Calculated properties

r²SCAN+D3(BJ) predicts that monoclinic VSn2PtS8 (space group Cm) has a mean interlayer d-spacing of 5.808 angstrom.